First-principles data

Within r2SCAN, AcRhH6 (R-3m) is found to have a hole effective mass m_h* in the (001) plane of 0.78 m_0 and an effective hole mass along the crystallographic c axis of 0.56 m_0.
Rb3Tm2PuS6 (C2/m) was studied in r2SCAN+rVV10, where its hole effective mass along the a axis equals 35 m_0 and its hole mass along the b-axis equals 42 m_0.
Within r2SCAN+rVV10, Ca2I3Br (P-3m1) is found to have a hole effective mass m_h* in the (001) plane of 2.6 m_0 and an effective hole mass along the crystallographic c axis of 0.52 m_0.
Within r2SCAN+rVV10, K2LaPuSe4 (P2/m) is found to have a hole effective mass along the a axis of 5.4 m_0, a hole mass along the b-axis of 8.4 m_0 and a m_h* (⊥ ab plane) of 47 m_0.